Simulation summary

[r2SCAN+U] SmMn(SeO3)2Cl in P-1, at 300 K: median mean free path of heat-carrying phonons = 17 nm, median group velocity of heat-carrying phonons = 2.1 km/s, τ_median of heat-conducting phonons = 6.8 ps
[HSE06] hafnium zirconate (HfZrO4) in Pc, Sr_Hf, an ordered alloy (remark: the host may rearrange around Sr_Hf(+2)): net spin moment at charge +2 = 2 μB